Computed values

Calculations on FeCo3 (space group Pm-3m) with r2SCAN yield a computed band gap of 0.00 eV.